Calculated properties

WGa31Sb24As8 (Cm) by r2SCAN+rVV10 => shear modulus 34 GPa, modulus of elasticity 87 GPa
HfSnSi4O12 (C2/c) by DFT (r2SCAN) => shear modulus 56 GPa, modulus of elasticity 140 GPa
D023 Pd3Mn by DFT (r2SCAN) => shear modulus 55 GPa, modulus of elasticity 149 GPa
Cr2MnC2 (Pnma) by DFT (r2SCAN) => shear modulus 169 GPa, modulus of elasticity 399 GPa
VFe4Co (P4/mmm) by DFT (r2SCAN) => shear modulus 95.5 GPa, modulus of elasticity 240 GPa, Poisson's ratio 0.26, ρ 7.78 g/cc, inverse volume compressibility 166 GPa, elastic anisotropy index Aᵁ 0.23
Al10Fe2Ce (Cmcm, orthorhombic) by DFT (r2SCAN) => shear modulus 80 GPa, modulus of elasticity 188 GPa
GaInPtCa (C2/m, monoclinic) by DFT (r2SCAN) => shear modulus 33.9 GPa, modulus of elasticity 88.1 GPa, Poisson's ratio 0.30, ρ 8.34 g/cc, inverse volume compressibility 68.7 GPa, elastic anisotropy index Aᵁ 1.0
ZnMnFe4O8 (F-43m) by r2SCAN+U => shear modulus 70 GPa, modulus of elasticity 185 GPa
Zn2Ag13 (P-1, triclinic) by r2SCAN+rVV10 => shear modulus 23 GPa, modulus of elasticity 63 GPa
Bi2O6S (C2/c, monoclinic) by DFT (r2SCAN) => shear modulus 40.5 GPa, modulus of elasticity 106 GPa, Poisson's ratio 0.31, ρ 7.68 g/cc, inverse volume compressibility 90.9 GPa, elastic anisotropy index Aᵁ 0.47
Nb4InB2As (P-6m2) by DFT (r2SCAN) => shear modulus 105 GPa, modulus of elasticity 260 GPa, Poisson's ratio 0.24, ρ 7.68 g/cc, inverse volume compressibility 167 GPa, elastic anisotropy index Aᵁ 0.22
Pb3NaCl7 (Cmcm, orthorhombic) by r2SCAN+rVV10 => shear modulus 9 GPa, modulus of elasticity 26 GPa